First-principles data

NiCu3Au4 (space group Pmmm) | r2SCAN meta-GGA | Cu–Au nearest-neighbor distance 2.65 angstrom | Ni–Au nearest-neighbor distance 2.66 angstrom
ZnSiN2 (zinc silicon nitride) (space group R3m) | PBEsol on HSE06 bands + SOC | directionally averaged electron mobility at 300 K 780.2 cm² V⁻¹ s⁻¹ | in-plane (basal) electron mobility at 300 K 917.9 cm² V⁻¹ s⁻¹ | electron mobility parallel to c at 300 K 504.8 cm² V⁻¹ s⁻¹ | directionally averaged hole mobility at 300 K 49.87 cm² V⁻¹ s⁻¹ | hole mobility within the (001) plane at 300 K 69.22 cm² V⁻¹ s⁻¹ | out-of-plane (c-axis) hole mobility at 300 K 11.18 cm² V⁻¹ s⁻¹
CsCl-type CuZr, +4.5% uniaxial strain along [111], other dimensions held | MEAM (force field) | E_strained − E_unstrained 20.05 meV per atom | longitudinal stress in uniaxial tension (+) or compression (−) 7.721 GPa
La3SbN2 (space group Pmmn), electrons | r2SCAN + SOC (remark: The undoped crystal's own electrons and holes change the coefficient by 10 μV/K or more up to 10¹⁸ per cm³ at 300 K, up to 10¹⁹ at 600 K and up to 10²⁰ at 900 K, and the second set's often at heavier doping and lower temperature too. Those values, of which some even have their sign reversed, hang on the gap, and on giving electrons and holes the same relaxation time. r2SCAN usually makes a gap too narrow. HSE06 gives these bands a gap of 0.25 eV) | thermopower at 900 K for a doping level of 1e+18 cm⁻³ 17 uV/K | thermopower at 900 K for a doping level of 1e+19 cm⁻³ -37 uV/K | thermopower at 900 K for a doping level of 1e+20 cm⁻³ -139 uV/K
KZnGaF6 (space group Imma) | r2SCAN meta-GGA | K 3p electron count per atom (filled states) 6.0 | VBM-referenced center of mass of the occupied K 3p partial DOS -11.58 eV | Zn 3d electron count per atom (filled states) 10 | VBM-referenced center of mass of the occupied Zn 3d partial DOS -2.95 eV | Ga 4s electron count per atom (filled states) 0.4 | VBM-referenced center of mass of the occupied Ga 4s partial DOS -6.69 eV
U2SbTe (space group R-3m) | r2SCAN+rVV10 | net magnetization 1.46 μ_B/atom
C18H20O4 (space group P-1) | r2SCAN+rVV10 | energy separation ΔE to the next valence band 0.00 eV
BePd/Si(110) stack | r2SCAN with HSE06 band edges (remark: this method failed its lab check) | electron barrier height 0.51 eV | hole barrier height 0.61 eV
Ba4B2ON4 (space group Cmce), antisite N on the B sublattice (N(B)) | r2SCAN with HSE06 band edges (remark: further charges may be stable) | (0/-) thermodynamic transition level above the valence band edge 3.19 eV | (0/-) thermodynamic transition level below the conduction band edge 0.81 eV
P-6m2 MoP(10-10) on R-3m LaCuO2(01-12) | r2SCAN+rVV10 | minimum distance across the interface d_min 1.58 angstrom | interface dipole (ID) 0.848 eV
Ag3Zn4Ga (space group P4/mmm) | r2SCAN meta-GGA | ρ × λ (worst axis) 9.94 ×10⁻¹⁶ Ω m²
cubic barium zirconium oxide (space group Pm-3m) | r2SCAN meta-GGA | frequency of the lowest Γ-point optical mode (negative values denote imaginary frequencies) 104.5 cm⁻¹ | direction-averaged optical dielectric constant 4.482 | polarization-averaged long-wavelength refractive index 2.117 | birefringence (n_e − n_o) 0.000 [experimental value: electronic permittivity = 4]
YbBr2 (ytterbium dibromide) (space group Pbca) | r2SCAN+rVV10 | elastic stiffness C11 61.5 GPa | elastic stiffness C12 17.1 GPa | elastic stiffness C13 21.4 GPa | elastic stiffness C22 44.1 GPa | elastic stiffness C23 26.8 GPa | elastic stiffness C33 71.7 GPa
GeI2/PtO2 heterobilayer | r2SCAN+rVV10 with HSE06 band edges | electron barrier from the bottom layer into the top layer 1.06 eV
Fe2Ni9Ga (space group P4/mmm) | r2SCAN meta-GGA | Fe 3d partial density of states at the Fermi level per eV per Fe atom 0.17 | Ni 3d partial density of states at the Fermi level per eV per Ni atom 0.50 | Ga 4s partial density of states at the Fermi level per eV per Ga atom 0.051 | Ga 4p partial density of states at the Fermi level per eV per Ga atom 0.18
YScMg6 (space group P4/mmm) | r2SCAN meta-GGA | E_f -0.05 eV per atom
CsNI (space group C2/m) | r2SCAN shifted to the HSE06 gap + SOC | n_∞ 1.59 | ε_inf 2.53 | 589 nm refractive index 1.62 | long-wavelength birefringence 0.058 | 589 nm birefringence 0.060 | Abbe value 32
In0.4375Al0.5625As/AlAs on In0.4375Al0.5625As(001) | HSE06 + SOC | electron barrier from the first layer into the second layer -0.00444 eV | hole barrier from the first layer into the second layer 0.110 eV | theoretical band gap of the first layer 1.59 eV | theoretical band gap of the second layer 1.69 eV
Sr2VO4Cl (space group Pbcm), at 600 K | r2SCAN meta-GGA | frequency below which phonons contribute 50% of κ_L 58 cm⁻¹ | frequency below which phonons contribute 90% of κ_L 252 cm⁻¹
InAsO4 (indium orthoarsenate) (space group Pnma), at 300 K | r2SCAN meta-GGA | frequency ω at which the normalized cumulative κ_L of 100 nm grains reaches 50% 67 cm⁻¹ | frequency ω at which the normalized cumulative κ_L of 100 nm grains reaches 90% 181 cm⁻¹
La3Pt2CuIn3(10-10) (space group P-62m), 13.3 Å film | AM05 (remark: doubtful: it includes the strain energy of another functional's geometry) | γ_surf 1.32 J/m^2
SrYCuS3 (space group Cmcm) | r2SCAN meta-GGA | ε_inf 5.98 | ionic dielectric constant 8.35 | refractive index n 2.44 | n_max − n_min 0.179 | below-bandgap Fresnel reflectance 0.176 | electronic polarizability 19.5 Å³ per formula unit
Li2Pd3B(110) (space group P4332) | r2SCAN meta-GGA | γ_surf 1.21 J/m^2
Ba4In6Bi7 (space group Im-3m) | r2SCAN+rVV10 | band center ε_6s − E_F of occupied Bi states -10.89 eV | Bi 6p electron count per atom (filled states) 3.5 | band center ε_6p − E_F of occupied Bi states -2.72 eV
KTiF2Cl2 (space group P4/mmm) | DFT (PBEsol) | cell volume per atom 20.6 Å³ per atom
BiPdPtO6 (space group P-31c) | r2SCAN meta-GGA | DOS at E_F 0.23 per eV per atom
Cu6Sn5(001) [C2/c] on an AlP(100) [F-43m] substrate | r2SCAN+rVV10 | minimum distance across the interface d_min 2.25 angstrom | interface dipole (ID) -0.31 eV
Ca2ScSbO6 (space group P21/c) | HSE06 hybrid DFT | ε_inf 3.68 | refractive index n 1.92 | n_max − n_min 0.010 | below-bandgap Fresnel reflectance 0.099 | electronic polarizability 13.7 Å³ per formula unit
Mg3LiHg2 (space group P4/mmm) | MN12-SX | theoretical band gap E_g 0.00 eV
SmYCo4 (space group F-43m) | r2SCAN meta-GGA (remark: 4f moments left out) | largest atomic magnetic moment 1.45 Bohr magnetons | J_s 0.49 T | absolute spin polarisation at the Fermi level 80 % | magnetic energy difference ΔE = E_other − E_FM (lowest-energy other order) 16 meV per magnetic atom
Zn2VO4 (space group Imma), at 300 K | r2SCAN+U | lattice thermal conductivity (κ_l) along [100] 8.6 W/m·K | κ_ph ∥ b 6.2 W/m·K | κ_L,c 5.8 W/m·K
Ag2In2Se3S (space group C2), vacant Se site (Va(Se)), site 4c at 0.24 0.24 0.24, in the growth that favours it most | r2SCAN+rVV10 with HSE06 band edges | formation energy in the +2 charge state with the Fermi level at the valence band maximum 1.26 eV | formation energy in the 0 charge state with the Fermi level at the valence band maximum 1.51 eV | formation energy in the -1 charge state with the Fermi level at the valence band maximum 2.83 eV